First-principles data

formula, symmetry, theory, r2SCAN resistivity of a square wire of width 8 nm at 300 K [μΩ·cm]
Zr3LiN4, Pm-3m, r2SCAN, 30.5
AgIrDy2, Fm-3m, r2SCAN, 27.3